Calculated properties

| compound | symmetry | functional | result |
|---|---|---|---|
| beta-gallium selenide | - | LDA | unit cell volume (8 atoms) 188.6 Å³ |
| orthorhombic Mn2SrAs2 | Pnma | r2SCAN | unit cell volume (Z = 4) 450.0 Å³ |
| trigonal CuAgBr2 | P3m1 | r2SCAN | unit cell volume 103.8 Å³; number of formula units Z 1; volume per atom 25.94 Å³ |
| trigonal B3AlN2P2 | P3m1 | MACE-MPA-0 (machine-learned potential) | unit cell volume 82.09 Å³; number of atoms in the cell 8; volume per atom 10.26 Å³ |
| rhombohedral Sb2Te3 | R-3m | LDA | unit cell volume (hexagonal axes) 470.3 Å³; number of atoms in the cell 15; volume per atom 31.36 Å³ |
| tetragonal PbSnCd2P4 | I-4 | MS1 | unit cell volume (Z = 2) 424.5 Å³ |
| PdAu5Bi4 | I4 | r2SCAN | unit cell volume (20 atoms) 458.2 Å³ |
| trigonal Mg4SeTe3 | P3m1 | PBE | unit cell volume (8 atoms) 259.7 Å³ |
| orthorhombic Ga3YO6 | Pbca | r2SCAN | unit cell volume (80 atoms) 956.8 Å³ |
| monoclinic FeSeBr7 | Pc | r2SCAN+U+rVV10 | unit cell volume 603.2 Å³; number of formula units Z 2 |
| tetragonal ZrGaSbO6 | P42nm | r2SCAN | unit cell volume (18 atoms) 206.8 Å³ |
| Cr2NiAs3 | R-3c | r2SCAN | unit cell volume (hexagonal axes, Z = 6) 572.0 Å³ |
| orthorhombic CoFe2 | Cmmm | PBEsol | unit cell volume (Z = 4) 132.1 Å³; volume per atom 11.01 Å³ |
| CsCl-type AuLu | - | PBE | unit cell volume (Z = 1) 44.26 Å³ |
| NaLi2Sb | R3m | SG4 | unit cell volume (hexagonal axes, Z = 3) 291.3 Å³ |
| ScV2Ga4 | I4/mmm | r2SCAN | unit cell volume (Z = 2) 219.2 Å³; volume per atom 15.66 Å³ |